First-principles data

HSE06 gives ZrPdNiSn (F-43m, cubic) a frequency of the lowest Γ-point optical mode (negative values denote imaginary frequencies) of 86.83 1/cm.
GW (G0W0 from r2SCAN) predicts that Sr(NH2)2 (I41/amd, tetragonal) has a computed E_g^dir of 5.37 eV, a quasiparticle weight at the valence band maximum of 0.79, a quasiparticle residue at the bottom of the conduction band of 0.86, a computed band gap with SOC of 5.22 eV and a computed min. direct gap (incl. SOC) of 5.35 eV.
r2SCAN+rVV10 gives Ta0.63Si0.24La0.13O2.25 glass (remark: a learned potential made the glass) a specific heat capacity in the harmonic approximation at 100 K of 0.143 J g⁻¹ K⁻¹, a specific heat capacity in the harmonic approximation at 150 K of 0.209 J g⁻¹ K⁻¹, a specific heat capacity in the harmonic approximation at 200 K of 0.260 J g⁻¹ K⁻¹, a specific heat capacity in the harmonic approximation at 250 K of 0.300 J g⁻¹ K⁻¹, a specific heat capacity in the harmonic approximation at 300 K of 0.330 J g⁻¹ K⁻¹ and a specific heat capacity in the harmonic approximation at 400 K of 0.373 J g⁻¹ K⁻¹.
r2SCAN with spin–orbit coupling gives CoNi4Ga5 (P4/mmm) a m_orb(Co) for M ∥ c of 0.026 μB.